First-principles data

compound	symmetry	case	theory	remark	result
Ge1 La2 Pd4 Pt2	I4/mmm, No. 139	-	r²SCAN	-	DOS at the Fermi level 0.34 per eV per atom
half-Heusler HoNiSb	-	absolute temperature 600 K	r²SCAN	-	median mean free path of heat carriers 16 nm; median group velocity of heat-carrying phonons 2.4 km s⁻¹; median τ of heat-carrying phonons 7.0 ps
Hf1 Ta1 V4	F-43m, No. 216	-	HISS+SOC	-	mean atomic volume 15 Å³ per atom
Hf3 N5 Sc1	P21/m, No. 11	-	r²SCAN	-	computed E_g^dir 0.40 eV
Ca1 Mn2 O6 S2 Sr4	P-4m2, No. 115	-	r²SCAN	-	elastic constant C11 159 GPa; elastic constant C12 58.8 GPa; elastic constant C13 56.1 GPa; elastic constant C33 138 GPa; elastic constant C44 18.8 GPa; elastic constant C66 61.3 GPa
Pn-3m silver oxide (110) deposited on R-3m KErS2(10-14)	-	-	r2SCAN+rVV10	-	work of interfacial separation 1.33 J/m²; shortest distance across the interface 2.10 angstrom; dipole potential step across the interface 0.190 eV
La(CN2)Br	P21/m	at 300 K	r²SCAN	-	a-axis phonon thermal conductivity κ_ph 4.3 W/m-K; κ_lat (b axis) 4.0 W/m-K; c-axis phonon thermal conductivity k_ph 3.1 W/m-K
Cr1 Fe5 Pd4	Cmmm, No. 65	-	r²SCAN	doubtful	electronic density of states near the Fermi level (within about 0.4 eV) 0.721 states/eV per atom; spin polarization near the Fermi level -50.05 %; G_H 53.09 GPa; E_Hill 142.1 GPa; highest Γ-point phonon frequency of the simulation cell 272.2 cm-1; largest single-site spin moment (m_max) 3.120 Bohr magnetons
Ca1 Ge2 La1 Pt1	C2/m, No. 12	neutral Pt vacancy defect, Pt-rich	r²SCAN	-	formation energy before relaxation 2.38 eV; Δμ_tot 0.0 Bohr magnetons
F13 K1 Sb4	I-4, No. 82	-	r²SCAN	-	phonon free energy at 50 K 43 meV atom⁻¹; phonon free energy at 100 K 38 meV atom⁻¹; phonon free energy at 200 K 20 meV atom⁻¹; phonon free energy at 298 K -7 meV atom⁻¹; phonon free energy at 600 K -131 meV atom⁻¹; phonon free energy at 1000 K -354 meV atom⁻¹
Ca1 Mg1 Si1	Pnma, No. 62	Si self-interstitial, at the allowed chemical potentials that minimize its formation energy	r2SCAN with HSE06 band edges	further charges may be stable	charge-state +2 formation energy (E_F at the VB maximum) 2.49 eV; charge-state +1 formation energy (E_F at the VB maximum) 2.38 eV; charge-state 0 formation energy (E_F at the VB maximum) 2.38 eV
Pb1 Pd1 Pr1	P-62m, No. 189	-	r²SCAN	-	interband ε_2 at 0.5 eV 22; interband ε_2 at 0.75 eV 27; interband ε_2 at 1 eV 49; interband ε_2 at 1.25 eV 35; interband ε_2 at 1.5 eV 29; interband ε_2 at 2 eV 18
Zr5N4	R-3m	at 5 GPa	PBEsol	-	mean atomic volume 13 Å³ per atom
Cu3 O6 W1	Pa-3, No. 205	temperature: 300	Boltzmann equation in PET-MAD, on a structure that the potential relaxed and DFT didn't	-	avg. phonon linewidth/frequency (300 K, BTE, ML potential) 19.30 %
CsInW2O8	P-3m1	-1% biaxial strain in the (10-10) plane	PBEsol	-	lowest optical-branch frequency at the BZ center (negative for an imaginary mode) -28.49 cm-1; mean electronic dielectric constant ε_∞ 2.872; n_∞ (orientational average) 1.695
MgTe	R3m	-	r2SCAN and r2SCAN+rVV10	-	largest linear electro-optic coefficient 0.93 pm/V; largest EO figure of merit n³r 10.4 pm/V; largest n³r divided by the dielectric constant along the field 1.41 pm/V
Al3 Cu1 Ni1	R3m, No. 160	neutral Cu on the Ni site, 35-atom simulation cell, with respect to the elemental phases	PBEsol	-	defect formation energy 0.6 eV
Ge6 Ti2 W1	C222, No. 21	-	r²SCAN	metallic, and in good metals electrons carry most of the heat	Pugh's ratio B/G 1.28; speed of sound (longitudinal) 5.90 km s⁻¹; transverse acoustic velocity 3.65 km s⁻¹; Debye-averaged speed of sound 4.02 km s⁻¹; Debye temperature 481 K; κ_min 1.2 W/m-K
Be1 S2 Zn1	R3m, No. 160	-	r²SCAN	-	m* of holes parallel to the (001) plane 0.51 m0; m_h* along c 2.1 m0
TaVMoIr	F-43m	-	r²SCAN	-	elastic constant C11 421 GPa; elastic constant C12 172 GPa; elastic constant C44 105 GPa
As1 Na1 O8 V2	C2/m, No. 12	-	r2SCAN shifted to the HSE06 gap	-	long-wavelength refractive index 1.96; electronic dielectric constant 3.84; refractive index at 589 nm 2.01; long-wavelength Δn 0.109; birefringence value (Δn) at λ = 589 nm 0.114; Abbe value 25
Mn2 S4 V1	Imma, No. 74	-	r²SCAN	-	mean atomic volume 19 Å³ per atom
Cu2Ti5S10	P-1	-	r²SCAN	-	minimum Cu–S interatomic distance 2.40 angstrom; minimum Ti–S interatomic distance 2.42 angstrom
MgMnTe4	P21/c	-	r2SCAN+rVV10	-	minimum Te–Te interatomic distance 2.76 angstrom; minimum Mn–Te interatomic distance 2.88 angstrom; minimum Mg–Te interatomic distance 2.93 angstrom